First-principles data

r²SCAN run on RhSi on Si(001), with segregated O finished: interface energy = 0.53 J/m²
r²SCAN run on O-terminated diamond(110) covered by Hf₃Si₂ finished: interface energy = -2.99 J/m²
r²SCAN run on ZnO(0001̄) covered by NbB finished: interface energy = -0.75 J/m²
r²SCAN run on ZnSe(001) covered by Zr₅Si₃ finished: interface energy = 0.14 J/m²
r²SCAN run on GaN(0001) covered by ReB₂ finished: interface energy = 2.87 J/m²
r²SCAN run on c-BN(110) covered by WP₂ finished: interface energy = 4.16 J/m²
r²SCAN run on ZnO(101̄0) covered by HfNi₂Si₂ finished: interface energy = 0.31 J/m²
r²SCAN run on TiSi on Si(001), with segregated W finished: interface energy = 1.42 J/m²
r²SCAN run on O-terminated diamond(110) covered by NiSi finished: interface energy = -2.29 J/m²
r²SCAN run on GaSb(110) covered by V₃Pt finished: interface energy = 0.69 J/m²
r²SCAN run on CdS(0001̄) covered by ScPt finished: interface energy = -0.56 J/m²
r²SCAN run on α-Ga₂O₃(0001) covered by WN finished: interface energy = -1.33 J/m²